Computed values

hexagonal RuV₃Zr₂(0001) surface (space group P6₃/mmc), terminated by half a layer of Ru over Zr; r2SCAN meta-GGA; tensile surface stress averaged over directions 2.7 N/m
cubic Hg₃ZnTe₄ (space group P-43m); DFT (PBEsol); bulk modulus 44 GPa